DFT results

With r2SCAN meta-GGA, we obtain for hexagonal ScAl2 in No. 194 an E_form of -0.5 eV atom⁻¹. Experiment gives ScAl2 (Fd-3m) a formation enthalpy of -141.6 kJ/mol (reaction calorimetry).

With r2SCAN meta-GGA, we obtain for triclinic Ag3Cu3P2S8 in No. 1 an E_form of -0.3 eV atom⁻¹.

Calculations on tetragonal La2Pt2Te in No. 127 with r²SCAN+rVV10 yield an E_form of -1.3 eV atom⁻¹.

With r²SCAN+rVV10, we obtain for C9H5F3Hg in P212121 an E_form of -0.2 eV atom⁻¹.

With HSE06 hybrid DFT, we obtain for alpha-V3S (remark: doubtful: it includes the strain energy of another functional's geometry) an E_form of -0.7 eV atom⁻¹.

Calculations on trolleite (Al4(PO4)3(OH)3) with r2SCAN meta-GGA yield an E_form of -2.6 eV atom⁻¹.

With r2SCAN meta-GGA, we obtain for tetragonal Zr2AgCd in No. 99 an E_form of -0.1 eV atom⁻¹.

With r²SCANh, we obtain for monoclinic hafnium molybdate in No. 15 an E_form of -2.5 eV atom⁻¹.

With r²SCAN+rVV10, we obtain for triclinic Ba(OH)Cl·4H2O in No. 2 an E_form of -1.4 eV atom⁻¹.

Calculations on CaMn2O4 in Pbcm with HSE06 hybrid DFT yield an E_form of -2.3 eV atom⁻¹.

With r²SCAN+U+rVV10, we obtain for Cu2NpBr6 in P21/c an E_form of -1.1 eV atom⁻¹.

With r2SCAN meta-GGA, we obtain for rhombohedral AgVF6 in No. 148 an E_form of -2.6 eV atom⁻¹.